{"compound": "trigonal CdMgSe2", "space_group": "P3m1", "system": "selenium self-interstitial, growth conditions giving the lowest defect formation energy", "method": "r2SCAN+rVV10 with HSE06 band edges", "formation energy (EF = Eg/2) [eV]": 1.53}
{"compound": "monoclinic RuPSe", "space_group": "P21/c", "system": "oxygen at the selenium position, growth conditions giving the lowest defect formation energy", "method": "r2SCAN with HSE06 band edges", "remark": "further charges may be stable", "formation energy (EF = Eg/2) [eV]": 2.29}
{"compound": "tetragonal NbCu2AgSe4", "space_group": "P-42m", "system": "copper-on-silver antisite, growth conditions giving the lowest defect formation energy", "method": "r2SCAN+rVV10 with HSE06 band edges", "formation energy (EF = Eg/2) [eV]": 0.12}
{"compound": "Ba3SnTeS4", "space_group": "Cmcm", "system": "Sn vacancy, in the growth that favours it most", "method": "r2SCAN+rVV10 with HSE06 band edges", "remark": "further charges may be stable", "formation energy (EF = Eg/2) [eV]": 1.92}
{"compound": "cubic Bi12SiO20", "space_group": "I23", "system": "nitrogen at the oxygen position, 8c site (0.2, 0.2, 0.2), most favorable growth conditions for this defect", "method": "r2SCAN with HSE06 band edges", "remark": "further charges may be stable", "formation energy (EF = Eg/2) [eV]": 2.68}
{"compound": "B8 BaO", "system": "strontium at the barium position, growth conditions giving the lowest defect formation energy", "method": "r2SCAN with HSE06 band edges", "formation energy (EF = Eg/2) [eV]": 0.16}
{"compound": "Sr3P14", "space_group": "P21/c", "system": "interstitial H, in the growth that favours it most", "method": "r2SCAN with HSE06 band edges", "formation energy (EF = Eg/2) [eV]": 1.22}
{"compound": "Cu6As4S9", "space_group": "P1", "system": "Mg on Cu's site, site 1a at 0.85 0.94 0.61, in the growth that favours it most", "method": "r2SCAN with HSE06 band edges", "remark": "further charges may be stable", "formation energy (EF = Eg/2) [eV]": 0.81}
{"compound": "rhombohedral K3B6O10Br", "space_group": "R3m", "system": "beryllium at the boron position, 9b site (0.25, 0.75, 0.34), under growth conditions most favorable to the defect", "method": "r2SCAN with HSE06 band edges", "remark": "further charges may be stable", "formation energy (EF = Eg/2) [eV]": -0.50}
{"compound": "monoclinic RuBiSe", "space_group": "P21/c", "system": "nitrogen at the selenium position, growth conditions giving the lowest defect formation energy", "method": "r2SCAN with HSE06 band edges", "formation energy (EF = Eg/2) [eV]": 3.45}
{"compound": "monoclinic AgPO3", "space_group": "P21/c", "system": "europium at the silver position, growth conditions giving the lowest defect formation energy", "method": "r2SCAN with HSE06 band edges", "remark": "further charges may be stable", "formation energy (EF = Eg/2) [eV]": 2.67}
{"compound": "tetragonal Al2CS", "space_group": "I-42d", "system": "cobalt at the aluminum position, growth conditions giving the lowest defect formation energy", "method": "r2SCAN with HSE06 band edges", "formation energy (EF = Eg/2) [eV]": 3.08}
{"compound": "monoclinic Cu(C4H4N2)(SCN)", "space_group": "P21", "system": "vacancy on the hydrogen sublattice, 2a position, fractional coordinates 0.38, 0.57, 0.39, equilibrated with the crystal's decomposition phases", "method": "r2SCAN+rVV10 with HSE06 band edges", "formation energy (EF = Eg/2) [eV]": 2.18}
{"compound": "ZnSc2O4", "space_group": "Fd-3m", "system": "Sc vacancy, in the growth that favours it most", "method": "r2SCAN with HSE06 band edges", "formation energy (EF = Eg/2) [eV]": 2.54}
{"compound": "alpha-SnSe", "space_group": "Pnma", "system": "Se on Sn's site, in the growth that favours it most", "method": "r2SCAN+rVV10 with HSE06 band edges", "remark": "further charges may be stable", "formation energy (EF = Eg/2) [eV]": 1.74}
{"compound": "alpha-Mo3Bi2O12", "system": "nitrogen at the oxygen position, 4e site at (0.38, 0.21, 0.43), most favorable growth conditions for the defect", "method": "r2SCAN with HSE06 band edges", "remark": "further charges may be stable", "formation energy (EF = Eg/2) [eV]": 3.54}
{"compound": "LaCuOSe", "space_group": "P4/nmm", "system": "F on Se's site, in the growth that favours it most", "method": "r2SCAN with HSE06 band edges", "formation energy (EF = Eg/2) [eV]": 2.15}
{"compound": "tetragonal Ag4SiO4", "space_group": "P42/n", "system": "oxygen self-interstitial, in equilibrium with the competing phases the host would decompose into", "method": "r2SCAN with HSE06 band edges", "formation energy (EF = Eg/2) [eV]": 1.25}
{"compound": "Ga2TeS2", "space_group": "Cc", "system": "Te on Ga's site, site 4a at 0 0.07 0, in the growth that favours it most", "method": "r2SCAN+rVV10 with HSE06 band edges", "formation energy (EF = Eg/2) [eV]": 2.41}
{"compound": "tetragonal Al2CuAgTe4", "space_group": "I-42m", "system": "copper-on-silver antisite, growth conditions giving the lowest defect formation energy", "method": "r2SCAN+rVV10 with HSE06 band edges", "formation energy (EF = Eg/2) [eV]": -0.07}
{"compound": "tetragonal Cd4TeSeS2", "space_group": "I-42m", "system": "sulfur-on-tellurium antisite, growth conditions giving the lowest defect formation energy", "method": "r2SCAN+rVV10 with HSE06 band edges", "formation energy (EF = Eg/2) [eV]": -0.10}
{"compound": "chalcopyrite AlCuTe2", "system": "vanadium at the copper position, growth conditions giving the lowest defect formation energy", "method": "r2SCAN+rVV10 with HSE06 band edges", "formation energy (EF = Eg/2) [eV]": 1.89}
{"compound": "orthorhombic Pd3Rb2Se4", "space_group": "Fddd", "system": "palladium-on-rubidium antisite, growth conditions giving the lowest defect formation energy", "method": "r2SCAN+rVV10 with HSE06 band edges", "formation energy (EF = Eg/2) [eV]": 1.46}
{"compound": "wurtzite-stannite SnZnCu2S4", "system": "vacancy on the copper sublattice, growth conditions giving the lowest defect formation energy", "method": "r2SCAN with HSE06 band edges", "formation energy (EF = Eg/2) [eV]": 0.45}